LiSr2CuAs2 (No. 59)
functional: r2SCAN+rVV10
unit cell volume (Z = 2): 272.3 Å³
volume per atom: 22.69 Å³

CsBrF6 (No. 148)
functional: PET-MAD-S 1.6 (machine-learned potential)
unit cell volume (hexagonal axes): 426.6 Å³
number of formula units Z: 3
volume per atom: 17.77 Å³

MgCuSn (F-43m)
functional: DFT-PBE
unit cell volume (12 atoms): 243.6 Å³

Sn3SeTe2 (No. 12)
functional: N12
unit cell volume (12 atoms): 357.9 Å³